Calculated properties

* orthorhombic CoNiB₂ (cobalt nickel boride) [Pmc2₁]: PBEsol unit cell volume (8 atoms) 61.60 Å³